Computed values

hexagonal titanium aluminum carbide 312 (Ti3AlC2) [P63/mmc] was studied in PET-MAD-S 1.6 (machine-learned potential), where its conventional cell volume equals 153.1 Å³ and its number of atoms in the cell equals 12.